Computed values

Formula & Symmetry & Functional & Result \\
\hline
BCrLaO$_5$ & P3$_1$ & PBE+U & cell volume V 301.4 Å³; number of formula units Z 3 \\
Fe3Pd & P2/m & BEEF-vdW & cell volume (Z = 1) 52.62 Å³ \\